{"formula": "Ga3Al2P2N3", "sg": "R3m", "xc": "HSE06", "remark": "doubtful: it includes the strain energy of another functional's geometry", "formation energy [eV per atom]": -0.45}
{"formula": "CuBr2", "sg": "C2/m", "xc": "r2SCAN+rVV10", "E above hull [meV/atom]": 0.0, "atomisation energy per atom [eV per atom]": 2.79, "D_calc [g/cm^3]": 4.93, "lab value": "cohesive energy 2.27 eV per atom (heats of formation), density 4.71 g/cm³ (293 K)"}
{"formula": "trigonal Hg₃SnO₂F₆", "sg": "P3̄m1, trigonal", "xc": "r2SCAN+rVV10", "E above hull [meV/atom]": 0.0, "atomisation energy per atom [eV per atom]": 3.17, "D_calc [g/cm^3]": 6.89, "heat of formation with spin-orbit effects included [eV per atom]": -1.765}
{"formula": "tetragonal Hf₂TiRh₃", "sg": "P4/mmm, tetragonal", "xc": "r2SCAN+SOC", "formation energy [eV per atom]": -0.84}
{"formula": "a-Si₀.₁C₀.₇₅H₀.₁₅ (density 2.399 g/cm³)", "xc": "r2SCAN+rVV10", "remark": "a learned potential made the glass", "harmonic specific heat at 500 K [J/(g K)]": 1.26, "harmonic specific heat at 600 K [J/(g K)]": 1.42}
{"formula": "monoclinic CaVOS₂", "sg": "C2/m, monoclinic", "xc": "r2SCAN", "plasma energy ħω_p [eV]": 1.17, "maximum plasma energy ħω_p [eV]": 1.50, "ρλ product along the best axis [×10⁻¹⁶ Ω m²]": 71.7}
{"formula": "rhombohedral Pb₃MgSnS₅", "sg": "R3m, rhombohedral", "xc": "r2SCAN", "hole effective mass (harmonic mean over directions) [mₑ]": 0.191}
{"formula": "Sr4Se3S", "sg": "P4/mmm", "case": "N on Se's site, site 2g at 0 0 0.25", "xc": "r2SCAN+rVV10 with HSE06 band edges", "zero-phonon transition energy for electron capture by the q = 0 defect [eV]": 1.64, "reorganisation energy λ for electron capture by a centre of charge 0 [eV]": 0.66, "average phonon energy for electron capture in charge state 0 [meV]": 19, "lower-bound Huang-Rhys factor for capture of an electron by the defect with charge 0": 35.6, "classical nonradiative multiphonon (NMP) barrier for electron capture in charge state 0 [eV]": 0.36, "PL band maximum ħω_max for radiative capture of a CBM electron in charge state 0 [eV]": 0.98}